DFT results

* defect chalcopyrite cadmium aluminum sulfide: r2SCAN+D4 magnetic moment per formula unit 0.00 μB
* Zn2GeO4 (P4122): r2SCAN magnetic moment 0.00 μB per formula unit
* ScGaO3 (R3c): r2SCAN total spin moment 0.00 μB/formula unit
* C8H8EuNO9 (P-1): r2SCAN+rVV10 magnetic moment per formula unit 6.00 μB
* Li15AgTa16O48 (P-1): r2SCANh total magnetic moment 0.00 μB/formula unit
* SnReF8 (P4/mmm): r2SCAN magnetic moment per formula unit 0.00 μB
* Mn3ZnGe2 (P6/mmm): HSE06 (remark: another spin order may be lower) total spin moment per formula unit 8.71 μB
* CsRbKSb (F-43m): r2SCAN+rVV10 total magnetic moment 0.00 μB per formula unit
* Fe6PtCo (P4/mmm): PBEsol total magnetic moment per formula unit 18.03 μB
* LaNi2Si2 (C2/c): r2SCAN total spin moment 0.00 μB/formula unit
* Cs16TeF15 (Fm-3m): r2SCAN net moment 0.00 μB/formula unit
* Ti4FeAl2O (P-3m1): LDA magnetic moment 0.00 μB/formula unit